Calculated properties

| formula | symmetry | case | theory | result |
|---|---|---|---|---|
| ErWB2 | #62 | - | DFT (PBE) | shear modulus of elasticity 127.4 GPa; Young's modulus E 314 GPa |
| KGaS2 | R-3m | - | r2SCAN, of the electrons alone, at long wavelengths | refractive index n 2.326; linear birefringence 0.359 |
| KBa4P3 | #140 | - | r2SCAN+rVV10 | calculated density 4.20 g/cm^3; decomposition energy ΔEd (compound minus competing phases) 90 meV atom⁻¹; E_coh per atom 3.59 eV/atom |
| Ir2NbVO8 | #47 | - | DFT (PBEsol) | near-Fermi-level density of states (DOS, window half-width ≈ 0.4 eV) 0.431 states/eV per atom; spin polarization P close to the Fermi level 27.17 %; maximum atom-resolved spin moment 0.650 μ_B |
| 1T-titanium diselenide | #164 | 2D form, layer count 3 | DFT-LDA | electron work function 5.64 eV |
| FeV2S4 | #12 | - | r2SCAN meta-GGA | ΔEf -1.03 eV/atom |
| Pb3Zr2N2S2 | #156 | - | r2SCAN+rVV10 | total magnetic moment per atom 0.00 Bohr magnetons per atom |
| perovskite KMgF3 | Pm-3m | at 6 GPa | PBEsol+D3(BJ) | conduction-band effective mass 0.51 m₀ |
| TiSnO4 | #13 | - | DFT (PBEsol) | calculated direct gap Eg^dir 2.83 eV |
| SrAuO2 | P4/mmm | - | r2SCAN+rVV10 | volume per atom 14.9 A^3/atom |
| AlSiP3 | #62 | - | DFT (PBE) | calculated density 2.73 g/cm^3; decomposition energy ΔEd (compound minus competing phases) 9 meV atom⁻¹; E_coh per atom 4.02 eV/atom |
| ordered Sc0.5In0.5N | #115 | ε_biax = -1% in the (001) plane | DFT (PBEsol) | lattice parameter along the a axis 3.459 Å; cell length c 4.904 Å; calculated density 5.314 g/cm^3; mean nearest-neighbour (NN) spacing 2.102 Å; shortest N–neighbor distance in the first coordination shell 2.084 Å; longest N–neighbour distance in the first coordination sphere 2.157 Å |